PBEsol+DMFT predicts that Zr2NbAu (space group P4/mmm) has a largest screened d-shell local moment in the paramagnetic phase of 0.160 μ_B, a largest unscreened (instantaneous) d-shell local moment of 1.760 μ_B and a ratio of the quasiparticle effective mass to the band mass of 1.052.
r²SCAN predicts that Ca5MgIn6 (space group Immm) has a DOS at the Fermi level of 0.33 per eV per atom.
GGA-PBEsol predicts that Ga2OTi6 (space group No. 164) has a lowest zone-center optical phonon frequency (negative if imaginary) of 62.41 cm-1.
HISS predicts that ordered Mg0.2Hg0.8Te (space group No. 160) has a calculated smallest valence-to-conduction band gap at the same k-point of 0.549 eV.
r²SCAN predicts that ScZr (space group No. 59) has an unscreened Drude plasma energy of 3.27 eV, a minimum unscreened ħω_p over polarizations of 2.82 eV, a lowest plasmon energy of 8.57 eV, a solar absorptance αs (opaque) of 42 %, a T_vis of a 10 nm film of 19 % and a width of the hyperbolic region of 0.00 eV.
r2SCAN+rVV10 predicts that Cs2LiMnS4 (space group No. 70) has an electron effective mass for density of states calculations of 7.3 m0, a CB effective density of states at 300 K of 4.9e+20 cm⁻³, an energy separation to the next conduction band of the same spin of 0.00 eV, an effective hole mass of 8.9 m0, a hole density-of-states effective mass of 6.9 m0 and a Nv at 300 K of 4.6e+20 cm⁻³.
r2SCAN+rVV10 predicts that La5SbSe4 (space group No. 71) has a heat of formation of -2.1 eV atom⁻¹.
r²SCAN gives B3H12N2Rb (space group No. 14) a modulus of rigidity of 6.3 GPa, a tensile modulus of 16.3 GPa, a Poisson's ratio (μ) of 0.29, a D_calc of 1.54 g/cm^3, a bulk modulus B of 12.4 GPa and an A^U of 0.74.
r2SCAN+U predicts that Co2(SO4)3 (space group P-1) has an occupation n_3d per Co atom of 6.7, a barycentre of the filled part of the Co 3d band referenced to the valence band edge Ev of -4.87 eV, an occupation n_3p per S atom of 1.2, a barycentre of the filled part of the S 3p band referenced to the valence band edge Ev of -6.26 eV, an occupation n_2p per O atom of 4.9 and a barycentre of the filled part of the O 2p band referenced to the valence band edge Ev of -3.06 eV.
r2SCAN+D3(BJ)-ATM gives Al2GaIn2P5 (space group No. 160) a hole conductivity effective mass (directional harmonic mean) of 0.288 m0.
r²SCAN gives BaF2O7Si2Y2 (space group No. 2) an electronic contribution to the dielectric constant of 3.01, an ε_ionic of 6.87, an index of refraction (n) of 1.73, a birefringence of 0.027, a normal-incidence reflectance below the band gap of 0.072 and an αe of 17.9 Å³ per formula unit.
r2SCAN+rVV10 gives Pnma GeSe(001) on C2/c LuNbO4(010) an ideal work of separation (W_sep) of 0.359 J/m², a shortest interatomic distance across the interface of 2.86 Å and an interfacial dipole energy of -0.371 eV.
r2SCAN+U+rVV10 gives I4NaTi (space group No. 10) an on-site magnetic moment m_Ti of 0.98 μ_B.
r²SCAN gives the (001) surface of CEr2Fe2Si2 (space group No. 12) (Si termination above Fe) a change in distance of the outermost Si atoms from the slab midplane on relaxation of 0.04 Å.
r²SCAN predicts that CuGa3Hf3 (space group No. 12) has a N_5d(EF) of Hf in states/(eV·Hf atom) of 1.11, a N_3d(EF) of Cu in states/(eV·Cu atom) of 0.19, a N_4s(EF) of Ga in states/(eV·Ga atom) of 0.012 and a N_4p(EF) of Ga in states/(eV·Ga atom) of 0.20.
GGA-PBEsol gives BeSe4Zn3 (space group No. 215) an average high-frequency dielectric constant of 7.016, a direction-averaged n(0) of 2.649 and a Δn (ne − no) of 0.000.
r²SCAN predicts that LiNdO12P4 (space group No. 15) has a one-dimensional r.m.s. amplitude of vibration of lithium atoms at 0 K of 0.083 Å, a one-dimensional r.m.s. amplitude of vibration of neodymium atoms at 0 K of 0.033 Å, a one-dimensional r.m.s. amplitude of vibration of phosphorus atoms at 0 K of 0.041 Å and a one-dimensional r.m.s. amplitude of vibration of oxygen atoms at 0 K of 0.060 Å.
r²SCAN gives Ag5Au5Zn2 (space group No. 12) a L* (CIELAB colour) of 94, a redness (a*) of -4, a CIELAB b* of 22 and a CIELAB chroma C* of 22.
HSE gives NiP4 (space group No. 14) a calculated energy gap of 0.0 eV.
HSE06+SOC gives RuSi2 (space group No. 64) an intrinsic Seebeck coefficient along the a axis at 600 K of 656 μV K⁻¹, an intrinsic Seebeck coefficient along the a axis at 900 K of 530 μV K⁻¹, an intrinsic b-axis thermopower at 600 K of 480 μV K⁻¹, an intrinsic b-axis thermopower at 900 K of 380 μV K⁻¹, an undoped thermopower at 600 K with ∇T along c of 702 μV K⁻¹ and an undoped thermopower at 900 K with ∇T along c of 546 μV K⁻¹.
r2SCAN+rVV10 gives C8H10N8O2 (space group No. 14) a heat of formation of -0.1 eV atom⁻¹.
r2SCAN+rVV10 predicts that monolayer WSe2 on Ru(11-20) has a rigid work of separation of 1.452 J/m², an interlayer distance of 2.272 Å, a contact work function of 4.442 eV and a ΔE_vac on adding the sheet of -0.131 eV.
GGA-PBEsol gives AsKNa2 (space group No. 225) a lowest zone-center optical phonon frequency (negative if imaginary) of 98.50 cm-1.
r2SCANh gives Be16CGe8P32Si7 (space group No. 82) a calculated energy gap of 1.6 eV.